{"formula": "Cs2(NH2)F", "sg": "Cm, #8", "xc": "r2SCAN+rVV10", "volume of the conventional unit cell (Z = 2) [Å³]": 247.1, "volume per atom [Å³]": 20.59}
{"formula": "FeCo3Pt2", "sg": "P4/mmm, #123", "xc": "r2SCAN", "cell volume [Å³]": 76.02, "number of atoms in the cell": 6, "volume per atom [Å³]": 12.67}
{"formula": "SnWTe4", "sg": "P2/m, #10", "xc": "rev-vdW-DF2", "unit-cell volume [Å³]": 175.1, "number of formula units Z": 1}
{"formula": "TiRh3", "sg": "Pm-3m", "xc": "B3LYP", "unit cell volume (Z = 1) [Å³]": 57.32}
{"formula": "Mg2SnSiN4", "sg": "I-42m, #121", "xc": "r2SCAN", "unit cell volume [Å³]": 193.0, "number of formula units Z": 2}
{"formula": "AlGa2NO7", "sg": "Cm, #8", "xc": "SevenNet-0 (machine-learned potential)", "conventional cell volume [Å³]": 252.7, "number of atoms in the cell": 22}
{"formula": "ZrHf3CN3", "sg": "Amm2, #38", "xc": "r2SCAN", "conventional cell volume (Z = 2) [Å³]": 191.2}
{"formula": "In4GaAlNP5", "sg": "Cm, #8", "xc": "r2SCAN0", "unit cell volume [Å³]": 521.9, "number of atoms in the cell": 24}